When Ag5AuF4 [Cm] is calculated with r2SCAN, the S_vib at 50 K is 66 J/(mol K), the S_vib at 100 K is 155 J/(mol K), the S_vib at 200 K is 291 J/(mol K), the S_vib at 298 K is 382 J/(mol K), the S_vib at 600 K is 551 J/(mol K) and the S_vib at 1000 K is 677 J/(mol K).